monoclinic TaSn₂VTe₇Se (Pm, no. 6), external pressure of 8 GPa by PBEsol+DMFT -> Sommerfeld coefficient γ 13.78 mJ/(mol K²)
CaFeIrP2 (I-4m2) by PBEsol+DMFT -> Sommerfeld coefficient γ 5.880 mJ/(mol K²)
tetragonal Mo₂B (I4/mcm, no. 140) by PBEsol+DMFT -> Sommerfeld coefficient γ 5.532 mJ/(mol K²) [experimental value: Sommerfeld coefficient = 8.52 mJ/(mol K²)]
orthorhombic RuCo₄Ir₃ intermetallic (Pmmm, no. 47) by PBEsol+DMFT -> Sommerfeld coefficient γ 57.216 mJ/(mol K²)
tetragonal RhSn₂ intermetallic (I4/mcm, no. 140), (101) slab, 4.2 Å thick layer by PBEsol+DMFT -> Sommerfeld coefficient γ 5.085 mJ/(mol K²)
Ti2ScN (P63/mmc), on the lattice of Zr2ScN by PBEsol+DMFT -> Sommerfeld coefficient γ 22.188 mJ/(mol K²)
cubic MgMo₂O₄ (magnesium molybdenum oxide) (Fd3̄m, no. 227), external pressure of 6 GPa by PBEsol+DMFT -> Sommerfeld coefficient γ 4.116 mJ/(mol K²)
monoclinic NaFeTiS₄ (sodium iron titanium sulfide) (Cm, no. 8), external pressure of 2.5 GPa by PBEsol+DMFT -> Sommerfeld coefficient γ 45.276 mJ/(mol K²)
rhombohedral Fe₃Si₂ (iron silicide) (R3̄m, no. 166) by PBEsol+DMFT -> Sommerfeld coefficient γ 57.10 mJ/(mol K²)
rhombohedral NiTe (nickel telluride) (R3m, no. 160) by PBEsol+DMFT -> Sommerfeld coefficient γ 3.418 mJ/(mol K²)
Ag2Ni5 (I4/mmm) by PBEsol+DMFT -> Sommerfeld coefficient γ 105.56 mJ/(mol K²)
orthorhombic PtRh₄Ni₃ intermetallic (Pmm2, no. 25) by PBEsol+DMFT -> Sommerfeld coefficient γ 55.912 mJ/(mol K²)